We ran DFT (PBEsol) on tetragonal CaZr2Pt2 (I4/mmm) and found that its lowest optical phonon at the zone centre (negative if imaginary) is 103.1 cm⁻¹.

When NbCoB4 (P6/mmm) is calculated with r2SCAN meta-GGA, the mean Bader charge (Nb) is 1.48 e, the mean Bader charge (Co) is 0.44 e and the mean Bader charge (B) is -0.48 e.

When cubic BaZrO3 (100) deposited on cubic InAs (110), lattice match 2 is calculated with r2SCAN+rVV10, the work of separation is 0.645 J/m², the shortest distance across is 2.22 Å and the interface dipole is -0.429 eV.

We ran HSE06 hybrid DFT on monoclinic CsLiCd3O4 (Cm) and found that its lowest optical phonon at the zone centre (negative if imaginary) is 50.33 cm⁻¹.

When InWO2 (C2/m) is calculated with r2SCAN+U, the rms displacement along one axis at 298 K (In) is 0.118 Å, the rms displacement along one axis at 298 K (W) is 0.075 Å and the rms displacement along one axis at 298 K (O) is 0.089 Å.

We ran HSE06 hybrid DFT on Y2Ru2O7 pyrochlore and found that its theoretical band gap is 1.58 eV.

We ran r2SCAN+rVV10 on cubic CdTe (110) deposited on tetragonal CaZnF4 (101) and found that its work of separation is 0.36 J/m², its shortest distance across is 2.26 Å and its interface dipole is 0.19 eV.

When trigonal Rb2PtC2 (P-3m1) (at 600 K) is calculated with r2SCAN meta-GGA, the lattice thermal conductivity is 2.9 W/(m K), the isotopically pure lattice thermal conductivity is 2.9 W/(m K), the lattice thermal conductivity in 100 nm grains is 2.7 W/(m K), the lattice thermal diffusivity is 2.0 mm²/s, the isochoric heat capacity is 1.45 MJ/(m³ K) and the heat capacity weighted anharmonic linewidth percent of frequency is 6.6.

We ran r2SCAN meta-GGA on Ba2La2Cu2Ti2O11 (P4/mmm) (remark: without LO-TO splitting) and found that its highest zone-center phonon frequency is 747 cm⁻¹.

When tetragonal ZnB2Se4 (I-4) is calculated with r2SCAN+rVV10, the formation energy is -0.34 eV per atom.

When orthorhombic La2GaSi2 (Immm) is calculated with r2SCAN meta-GGA, the nearest neighbours (Si–Si) is 2.40 Å, the nearest neighbours (Ga–Si) is 2.78 Å and the nearest neighbours (La–Si) is 3.16 Å.

We ran DFT (PBEsol) on cubic MoRhCoCu (F-43m) (remark: not the ground state) and found that its volume is 12.7 Å³ per atom.

When InVO4-V (+0.75% biaxial strain in the (100) plane) is calculated with DFT (PBEsol), the theoretical band gap is 1.62 eV.

When orthorhombic La4N2S3 (Pnnm) is calculated with HSE06 + SOC, the undoped Seebeck coefficient (a, 900 K) is -382 μV/K, the undoped Seebeck coefficient (b, 900 K) is -1163 μV/K and the undoped Seebeck coefficient (c, 900 K) is 176 μV/K.

We ran PET-OMat-S (machine-learned potential) on trigonal Ru2Co5Ni3 (P3m1) (remark: without LO-TO splitting) and found that its highest zone-center phonon frequency is 282 cm⁻¹.

We ran r2SCAN meta-GGA on tetragonal ScZrTaO6 (P4_2nm) and found that its energy above hull is 37 meV/atom, its cohesive energy is 7.39 eV/atom, its density is 6.26 g/cm³ and its formation energy with spin-orbit coupling is -3.530 eV/atom.